* monoclinic Rb₂NaAl₆F₂₁ (C2), F vacancy (V_F), site 4c at 0.14 0.72 0.12: r2SCAN with HSE06 band edges (remark: By its imaginary polar vibration the perfect crystal would distort at 0 K, and these numbers are for the undistorted form) zero phonon line (hole capture at charge 0) 7.28 eV, relaxation energy (hole capture at charge 0) 2.46 eV, mean phonon energy (hole capture at charge 0) 55 meV, lower bound on the Huang Rhys factor (hole capture at charge 0) 44.7, classical barrier to nonradiative capture (hole capture at charge 0) 2.37 eV, emission peak if radiative (hole capture at charge 0) 4.83 eV
* rhombohedral gallium(II) sulfide (GaS) (R3̄m), Ga vacancy (V_Ga), in the growth that favours it most: r2SCAN+rVV10 with HSE06 band edges (remark: further charges may be stable) formation energy with Fermi level in mid gap 1.39 eV
* YP5O14 (Pnma): r2SCAN+SOC valence spin splitting 0.00 meV, valence spin splitting coefficient α 0.00 eV Å, conduction spin splitting 0.00 meV, conduction spin splitting coefficient α 0.00 eV Å
* monoclinic Pd₄AuIn (C2/m), +1.6% biaxial strain in the (001) plane: DFT (LDA) density of states within about 0.2 eV of the Fermi level 0.491 states/eV per atom
* monoclinic Ni₂Pd₈Cu (C2/m): DFT (r2SCAN) resistivity times mean free path along worst axis 14.4 ×10⁻¹⁶ Ω m², spin polarisation of current 45 %
* amorphous Al₁₈.₂Si₁₃.₅Ba₇O₆₁.₃: r2SCAN+rVV10 (remark: a learned potential made the glass; this method failed its lab check; its conductivities tend to be low) Allen-Feldman thermal conductivity (100 K) 0.381 W/(m K), Allen-Feldman thermal conductivity (150 K) 0.532 W/(m K), Allen-Feldman thermal conductivity (200 K) 0.639 W/(m K), Allen-Feldman thermal conductivity (250 K) 0.715 W/(m K), Allen-Feldman thermal conductivity (400 K) 0.847 W/(m K), Allen-Feldman thermal conductivity (500 K) 0.892 W/(m K)
* BaSrAuAg (F-43m): DFT (LDA) density of states within about 0.2 eV of the Fermi level 0.686 states/eV per atom, mean Fermi velocity 5.285 10⁵ m/s
* monoclinic InSbSe (Pm), Se vacancy (V_Se), site 1b at 0.08 0.5 0.81, in the growth that favours it most: r2SCAN+rVV10 with HSE06 band edges formation energy with Fermi level in mid gap 1.38 eV
* chalcopyrite lithium indium telluride (I4̄2d), at 300 K: r2SCAN+rVV10 frequency below which heat is carried in 100 nm grains (50%) 31 cm-1, frequency below which heat is carried in 100 nm grains (90%) 66 cm-1
* P42/mnm NiF2(100) on I4/mmm Ca4Sb2O(001): r2SCAN+rVV10 work of separation 1.19 J/m², shortest distance across 2.14 Å, interface dipole 1.81 eV
* trigonal rubidium silicide (RbSi) (P3m1): DFT (LDA) (remark: doubtful) mean Fermi velocity 3.540 10⁵ m/s
* monoclinic Rb₃AlGa₂O₆ (C2/m): DFT (r2SCAN) hole mass (harmonic mean over directions) 1.432 m_e, shear modulus (Hill average) 65.26 GPa, Young's modulus (Hill average) 166.7 GPa, Poisson's ratio (Hill average) 0.277, longitudinal speed of sound in a polycrystal 6.138 km/s
* Pm-3m SrTl(110) on I41/amd YPO4(110): r2SCAN+rVV10 (remark: this method failed a lab check: work of separation) work of separation 0.75 J/m²
* tetragonal Cu₆TiTaS₈ (P4̄m2): DFT (r2SCAN) shear modulus 24.1 GPa, Young's modulus 60.2 GPa, Poisson ratio 0.25, density 4.37 g/cm³, hydrostatic bulk modulus 40.5 GPa, universal anisotropy index 0.70
* hexagonal ZrO (P-62m), at 600 K: DFT (r2SCAN) frequency below which heat is carried (50%) 128 cm-1, frequency below which heat is carried (90%) 219 cm-1
* TaPo2Cl6 (P-1): r2SCAN+rVV10 field gradient Vzz (Ta) 9.88 ×10²¹ V/m², field gradient's asymmetry (Ta) 0.80, quadrupole coupling size (Ta) 758 MHz, highest NQR line (Ta) 151 MHz